| Compound | Symmetry | Method | Result |
|---|---|---|---|
| SrCa₃Sn₄O₁₂ | Pm | r²SCAN | unit cell volume 252.2 Å³; number of atoms in the cell 20; volume per atom 12.61 Å³ |
| SrPd₂As₂P₂ | Immm | vdW-DF-C09 | volume of the conventional unit cell (14 atoms) 299.9 Å³ |
| Na₂CuClBr₂ | P3m1 | PBEsol | cell volume 131.4 Å³; number of atoms in the cell 6 |
| PdCuIn | P3m1 | PBE | volume of the conventional unit cell 48.96 Å³; number of formula units Z 1; volume per atom 16.32 Å³ |
| VAu₄ | I4/m | r²SCAN | volume of the unit cell (10 atoms) 170.6 Å³ |
| Y₂MoO₄(SeO₃)₂ | P-1 | r²SCAN | volume of the conventional unit cell (Z = 2) 404.1 Å³ |
| Sc₂Zn₃Ge | Pmc2₁ | r²SCAN | cell volume (12 atoms) 206.6 Å³; volume per atom 17.22 Å³ |
| TiTaWRu | P4mm | r²SCAN | unit-cell volume (Z = 1) 62.91 Å³ |